DFT results

r²SCAN+rVV10 predicts that orthorhombic rubidium potassium gallium arsenide Rb$_{2}$KGaAs$_{2}$ (Ibam, no. 72) has a gallium 4p occupation number per atom of 1.9, an arsenic 4s occupation number per atom of 1.6, a band center ε_4s − E$_{VBM}$ of occupied As states of -9.48 eV, an arsenic 4p occupation number per atom of 4.3 and a band center ε_4p − E$_{VBM}$ of occupied As states of -1.27 eV. r2SCAN predicts that orthorhombic Y-Ni-Sn compound Y$_{4}$Ni$_{3}$Sn (Pmm2, no. 25) has a tin 5p occupation number per atom of 3.2 and an occupied Sn 5p band center relative to the Fermi level of -2.39 eV. r2SCAN predicts that orthorhombic Zr-Cu-Ga compound Zr$_{3}$Cu$_{6}$Ga$_{5}$ (Immm, no. 71) has a gallium 4p occupation number per atom of 2.7 and an occupied Ga 4p band center relative to the Fermi level of -3.09 eV. r2SCAN gives tetragonal La-Ir-Ag-In compound La$_{5}$Ir$_{2}$AgIn$_{2}$ (P4/mbm, no. 127) a silver 4d occupation number per atom of 9.7, an occupied Ag 4d band center relative to the Fermi level of -5.25 eV, an indium 5s occupation number per atom of 1.3, an occupied In 5s band center relative to the Fermi level of -5.21 eV, an indium 5p occupation number per atom of 2.1 and an occupied In 5p band center relative to the Fermi level of -1.52 eV. r2SCAN predicts that orthorhombic Mn-Pd-Au compound Mn$_{2}$PdAu$_{5}$ (Pbam, no. 55) has a manganese 3d occupation number per atom of 5.4, an occupied Mn 3d band center relative to the Fermi level of -3.80 eV, a palladium 4d occupation number per atom of 9.5, an occupied Pd 4d band center relative to the Fermi level of -2.96 eV, a gold 5d occupation number per atom of 9.7 and an occupied Au 5d band center relative to the Fermi level of -4.93 eV. r2SCAN predicts that orthorhombic Hf-Zr-In compound Hf$_{5}$ZrIn$_{6}$ (Cmmm, no. 65) has a hafnium 5d occupation number per atom of 3.1, an occupied Hf 5d band center relative to the Fermi level of -1.78 eV, a zirconium 4d occupation number per atom of 3.2, an occupied Zr 4d band center relative to the Fermi level of -1.64 eV, an indium 5s occupation number per atom of 1.0 and an occupied In 5s band center relative to the Fermi level of -6.35 eV. r²SCAN+U gives BaPuV2O8 (C2/m) a barium 5p occupation number per atom of 5.9, a band center ε_5p − E$_{VBM}$ of occupied Ba states of -10.70 eV, a plutonium 6d occupation number per atom of 1.3, a band center ε_6d − E$_{VBM}$ of occupied Pu states of -3.48 eV, a plutonium 5f occupation number per atom of 4.7 and a band center ε_5f − E$_{VBM}$ of occupied Pu states of -1.38 eV. r2SCAN gives Y3Mg3PtAu2 (P-62m) an yttrium 4d occupation number per atom of 2.2, an occupied Y 4d band center relative to the Fermi level of -2.15 eV, a platinum 5d occupation number per atom of 9.3, an occupied Pt 5d band center relative to the Fermi level of -3.47 eV, a gold 5d occupation number per atom of 9.6 and an occupied Au 5d band center relative to the Fermi level of -5.21 eV. r2SCAN predicts that tetragonal lanthanum scandium rhodium arsenide La$_{2}$ScRh$_{3}$As$_{4}$ (P$\bar{4}$m2, no. 115) has a rhodium 4d occupation number per atom of 8.3, an occupied Rh 4d band center relative to the Fermi level of -2.66 eV, an arsenic 4s occupation number per atom of 1.5, an occupied As 4s band center relative to the Fermi level of -11.58 eV, an arsenic 4p occupation number per atom of 3.5 and an occupied As 4p band center relative to the Fermi level of -3.81 eV. r2SCAN predicts that half-Heusler NiScSb has a scandium 3d occupation number per atom of 2.0, a band center ε_3d − E$_{VBM}$ of occupied Sc states of -2.37 eV, a nickel 3d occupation number per atom of 8.9, a band center ε_3d − E$_{VBM}$ of occupied Ni states of -2.18 eV, an antimony 5s occupation number per atom of 1.6 and a band center ε_5s − E$_{VBM}$ of occupied Sb states of -10.25 eV. r²SCAN+rVV10 gives tetragonal strontium gallium antimonide Sr$_{4}$GaSb$_{4}$ (P4$_{2}$/nmc, no. 137) a gallium 4s occupation number per atom of 1.2, an occupied Ga 4s band center relative to the Fermi level of -6.97 eV, a gallium 4p occupation number per atom of 2.2, an antimony 5s occupation number per atom of 1.7, an occupied Sb 5s band center relative to the Fermi level of -8.34 eV and an antimony 5p occupation number per atom of 4.4. r2SCAN predicts that TlRaIO6 (P312) has an oxygen 2p occupation number per atom of 5.0 and a band center ε_2p − E$_{VBM}$ of occupied O states of -2.14 eV. r2SCAN gives BaGa3Ge (I4mm) a barium 5p occupation number per atom of 5.9, an occupied Ba 5p band center relative to the Fermi level of -14.13 eV, a gallium 4s occupation number per atom of 1.2, an occupied Ga 4s band center relative to the Fermi level of -6.44 eV, a gallium 4p occupation number per atom of 2.2 and an occupied Ga 4p band center relative to the Fermi level of -3.73 eV. r2SCAN gives orthorhombic Ca-Cu-Au compound Ca$_{2}$Cu$_{5}$Au$_{5}$ (Pmmm, no. 47) a copper 3d occupation number per atom of 9.8, an occupied Cu 3d band center relative to the Fermi level of -2.74 eV, a gold 5d occupation number per atom of 9.8 and an occupied Au 5d band center relative to the Fermi level of -5.00 eV. r²SCAN+rVV10 gives K2UOSe3 (Immm) a potassium 3p occupation number per atom of 6.0, a band center ε_3p − E$_{VBM}$ of occupied K states of -13.14 eV, a uranium 6d occupation number per atom of 2.4, a band center ε_6d − E$_{VBM}$ of occupied U states of -3.72 eV, a uranium 5f occupation number per atom of 2.7 and a band center ε_5f − E$_{VBM}$ of occupied U states of -1.83 eV. r2SCAN gives tetragonal hafnium iron phosphide HfFe$_{2}$P$_{2}$ (I4/mmm, no. 139) a hafnium 5d occupation number per atom of 3.2, an occupied Hf 5d band center relative to the Fermi level of -3.74 eV, an iron 3d occupation number per atom of 7.2, an occupied Fe 3d band center relative to the Fermi level of -2.36 eV, a phosphorus 3p occupation number per atom of 3.5 and an occupied P 3p band center relative to the Fermi level of -6.03 eV.